Al2BNP2 (Cm, monoclinic), fixed Ga2BNP2 cell
functional: PBEsol
lowest Γ-point phonon frequency excluding acoustic modes (imaginary reported as negative): 162.8 cm-1

Ba2AgGa (P4/mmm, tetragonal)
functional: r2SCAN
(ρλ)_max (worst transport axis): 24.1 ×10⁻¹⁶ Ω m²

ScCo2 (Fd-3m, cubic), (100) surface, terminated by half a layer of Sc over 2 Co
functional: r2SCAN
work function: 3.53 eV

Bi3As (R3m, rhombohedral)
functional: r2SCAN+rVV10
unscreened free-electron (Drude) plasma energy: 1.83 eV
minimum unscreened plasma energy over polarizations: 1.73 eV
lowest bulk plasmon energy: 14.86 eV
quasi-static Q_LSPR (−ε1/ε2) at 633 nm: 0.13
fraction of incident sunlight absorbed by an opaque specimen: 30 %
light transmittance τv of a 10 nm layer: 8 %

Pm-3m Ti3AlN(111)/I4/mmm In(101) interface
functional: r2SCAN+rVV10
work of separation: 2.47 J/m²
minimum distance across the interface d_min: 2.65 Å
contact potential difference Φ(Ti3AlN) − Φ(In): 0.651 eV

CdMoF6 (R-3, rhombohedral)
functional: r2SCAN+U
zz component of the Cd electric-field-gradient tensor in its principal axis system: -1.97 ×10²¹ V/m²
EFG asymmetry parameter η at the Cd site: 0.00
zz component of the Mo electric-field-gradient tensor in its principal axis system: 17.1 ×10²¹ V/m²
EFG asymmetry parameter η at the Mo site: 0.00
magnitude of e²qQ/h at the Mo site: 9.07 MHz
highest Mo NQR frequency: 2.72 MHz

TiNb2C3 (C2/m, monoclinic)
functional: r2SCAN
reflectance at a wavelength of 450 nm: 37 %
reflectance at a wavelength of 550 nm: 34 %
reflectance at a wavelength of 633 nm: 38 %
reflectance at a wavelength of 650 nm: 38 %

Y2Se2Te (P-3m1, trigonal), fixed Y2S2Te cell
functional: DD-PBE0
calculated Eg^dir: 2.020 eV

C4H4N6O2 (P21/c, monoclinic)
functional: r2SCAN+rVV10 shifted to the HSE06 gap
n(589 nm) at 15° from c: 1.62
n (λ = 589 nm, E at 15° to a): 1.97
real part of the refractive index for E ∥ b at 589 nm: 2.04

Ca2Mn3CuGe4 (P-4m2, tetragonal), (101) surface, terminated by 2 Ca over MnCu and, on the other side, terminated by 2 Mn over 2 Ge
functional: r2SCAN
surface energy averaged over both terminations: 1.24 J/m²
mean direction-averaged surface stress (tensile positive): 0.2 N/m

Sr3BN3 (P4/mmm), at 300 K
functional: r2SCAN
median mean free path of heat carriers: 16 nm
thermal-conductivity-weighted median phonon group velocity: 2.7 km s⁻¹
median relaxation time τ of the heat carriers: 6.1 ps

Zr2SiN4 (P-6m2)
functional: r2SCAN
magnetic moment per atom: 0.00 Bohr magnetons per atom

AlTi4Mo16Se12S20 (P-43m)
functional: r2SCAN
formation energy per atom: -0.88 eV per atom

BiGeTe3 (C2/m, monoclinic), p-type transport
functional: r2SCAN + spin-orbit coupling
remark: The undoped crystal's own electrons and holes change the coefficient by 10 μV/K or more up to 10²⁰ per cm³ at 300 K, up to 10²¹ at 600 K and up to 10²¹ at 900 K, and the second set's often at heavier doping and lower temperature too. Those values, of which some even have their sign reversed, hang on the overlap, and on giving electrons and holes the same relaxation time. r2SCAN can close a real gap. HSE06 gives these bands no gap
Seebeck coefficient α for a doping density of 1e+20/cm³ at 300 K: 64 uV/K
Seebeck coefficient α for a doping density of 1e+21/cm³ at 300 K: 41 uV/K

La2AlSi2 (Pbam)
functional: r2SCAN
shortest Si–Si distance: 2.38 Å
dNN(Al–Si): 2.78 Å
dNN(La–Si): 3.06 Å

Ba4PdAu2 (C2/m, monoclinic)
functional: r2SCAN
remark: metallic, and in good metals electrons carry most of the heat
B/G: 2.61
longitudinal speed of sound: 2.31 km s⁻¹
vt: 1.16 km s⁻¹
mean sound velocity vm: 1.30 km s⁻¹
Debye characteristic temperature: 113 K
theoretical minimum κL: 0.22 W/mK

CaGeO3 garnet, at T = 300 K
functional: r2SCAN
phonon thermal conductivity (κph): 4.8 W/mK
isotopically pure lattice thermal conductivity: 4.8 W/mK
κph with boundary scattering for 100 nm grains: 3.3 W/mK
lattice thermal diffusivity αL: 1.9 mm²/s
constant-volume heat capacity: 2.56 MJ/(m³ K)
heat-capacity-weighted anharmonic phonon linewidth as a percentage of frequency: 1.4

La3RhAl3Ge2 (P-62m, hexagonal)
functional: r2SCAN
dNN(Rh–Al): 2.72 Å
dNN(Al–Ge): 2.94 Å
dNN(La–Rh): 2.99 Å

TiZrVTe6 (Cm, monoclinic)
functional: r2SCAN+rVV10
d_min(Zr–first shell): 2.846 Å
distance from Zr to its farthest first-shell neighbor: 2.915 Å

Na2AgP2O7 (C2/c)
functional: r2SCAN
electron effective mass at 13° from the a axis: 27 m₀
electron effective mass at 13° from c*: 41 m₀

La3CuCo2O9 (P-3c1, trigonal)
functional: r2SCAN+U
density of states effective mass for electrons: 3.3 m₀
NC (300 K): 1.5e+20 per cm³
ΔE to next CB (same spin): 0.31 eV
hole effective mass: 3.7 m₀
DOS effective mass m*_DOS (holes): 7.9 m₀
hole effective density of states (Nv) at 300 K: 5.5e+20 per cm³

pseudocubic Si3P4 (P-43m, cubic)
functional: r2SCAN
energy above the hull (EAH): 31 meV atom⁻¹
cohesive energy per atom: 4.08 eV per atom
density: 2.63 g/cc

layered alpha-LiAlO2
functional: r2SCAN
bulk modulus: 156 GPa

RbTl2VBr6 (R-3, rhombohedral)
functional: r2SCAN+U+rVV10
V local moment: 1.85 μ_B

Nb4AuC2Se (P-6m2, hexagonal)
functional: r2SCAN
unscreened free-electron (Drude) plasma energy: 3.41 eV
minimum unscreened plasma energy over polarizations: 2.40 eV
lowest bulk plasmon energy: 20.00 eV
quasi-static Q_LSPR (−ε1/ε2) at 633 nm: 0.03
fraction of incident sunlight absorbed by an opaque specimen: 40 %
light transmittance τv of a 10 nm layer: 24 %

BiScO3 (R3m, rhombohedral)
functional: r2SCAN
strongest IR peak position: 502 cm-1
IR intensity of the most intense mode: 1719 km/mol
ΣI_IR: 5038 km/mol
highest polar LO phonon frequency: 671 cm-1

InSb-I
functional: HSE06
calculated minimum direct band gap: 0.29 eV
density: 5.60 g/cc
decomposition energy ΔEd (compound minus competing phases): -224 meV atom⁻¹
experiment: band gap = 0.17 eV (sphalerite, 300 K, direct), density = 5.77 g/cm³ (300 K)

Ca4BiS2 (Cmcm, orthorhombic)
functional: r2SCAN+rVV10 shifted to the HSE06 gap
calculated absorption onset relative to the band gap: 0.23 eV
direct absorption edge (α = 10 μm⁻¹): 1.18 eV
direct absorption coefficient at 589 nm: 9.1 per μm
limiting efficiency of a 0.5-micrometre-thick solar cell based on the direct absorption spectrum: 18.0 %

TaWIr2 (Pmma, orthorhombic)
functional: r2SCAN
reflection dip wavelength λ_dip: 630 nm
reflectance at the local minimum of the reflection spectrum: 50 %

PrPa2Ni3 (Cmcm, orthorhombic)
functional: r2SCAN
modulus of rigidity: 20 GPa
Young's modulus: 56 GPa

Hf9Pd11 (I4/m, tetragonal), fixed Hf9Ni11 cell
functional: HSE06
calculated Eg: 0.00 eV

Nd3InC (Pm-3m, cubic)
functional: r2SCAN
unscreened free-electron (Drude) plasma energy: 1.60 eV
lowest bulk plasmon energy: 7.27 eV
fraction of incident sunlight absorbed by an opaque specimen: 52 %
light transmittance τv of a 10 nm layer: 23 %
mean imaginary part of the interband dielectric function from 800 to 2500 nm: 22